When Al4PAs2Sb [P-4m2] is calculated with HISS, the calculated bandgap is 1.9 eV.

When Ni3Co3S8 [R-3m] is calculated with HSE06 hybrid DFT, the calculated bandgap is 0.0 eV.

We ran DFT (PBEsol) on Sc4S3O3 [C2] and found that its calculated bandgap is 2.0 eV.

When K2Cd(SeO4)2·2H2O [P-1] is calculated with HSE06 hybrid DFT, the calculated bandgap is 5.2 eV.